First-principles data

Compound, Functional, Interfacial energy [J/m²]
Hf₅Si₃ contact on ZnS(001), r²SCAN, 0.18
VNi2 on InGaP2(001), r²SCAN, 0.39
Zr₂Rh contact on Si(001), r²SCAN, -0.65
ZrGa on 4H-SiC(0001), r²SCAN, 1.86